DFT results

Q: What does r²SCAN+SOC give for CdGaTaO5 (space group C2/c, #15)?
A: The SOC-induced valence-band spin splitting is 0.00 meV, the coefficient α of the SOC-induced valence-band spin splitting is 0.00 eV Å, the conduction-band spin splitting Δc is 0.00 meV and the spin-splitting coefficient αCB is 0.00 eV Å.

Q: What does r²SCAN+SOC give for YGaSe2 (space group R-3m, #166)?
A: The SOC-induced valence-band spin splitting is 0.00 meV, the coefficient α of the SOC-induced valence-band spin splitting is 0.00 eV Å, the conduction-band spin splitting Δc is 0.00 meV and the spin-splitting coefficient αCB is 0.00 eV Å.

Task: estimate the r²SCAN+SOC result for C3H4BN2Cl3 (space group P-1, #2).
Answer: SOC-induced valence-band spin splitting 0.00 meV, coefficient α of the SOC-induced valence-band spin splitting 0.00 eV Å, conduction-band spin splitting Δc 0.00 meV and spin-splitting coefficient αCB 0.00 eV Å

Task: estimate the r²SCAN+SOC result for Zn2GeSiN4 (space group P2_1, #4).
Answer: SOC-induced valence-band spin splitting 0.00 meV and conduction-band spin splitting Δc 0.00 meV

Task: estimate the r²SCAN+SOC result for Rb3GaF6 (space group P-1, #2).
Answer: SOC-induced valence-band spin splitting 0.00 meV, coefficient α of the SOC-induced valence-band spin splitting 0.00 eV Å, conduction-band spin splitting Δc 0.00 meV and spin-splitting coefficient αCB 0.00 eV Å

Q: What does r²SCAN+SOC give for CuMg4Al9Si9O36 (space group P2, #3)?
A: The SOC-induced valence-band spin splitting is 0.00 meV and the conduction-band spin splitting Δc is 0.00 meV.

Q: What does r²SCAN+SOC give for C2H6Se2 (space group Fdd2, #43)?
A: The SOC-induced valence-band spin splitting is 1 meV, the coefficient α of the SOC-induced valence-band spin splitting is 0.07 eV Å and the conduction-band spin splitting Δc is 2 meV.

Q: What does r²SCAN+SOC give for C16H12BrNO5S (space group P-1, #2)?
A: The SOC-induced valence-band spin splitting is 0.00 meV, the coefficient α of the SOC-induced valence-band spin splitting is 0.00 eV Å, the conduction-band spin splitting Δc is 0.00 meV and the spin-splitting coefficient αCB is 0.00 eV Å.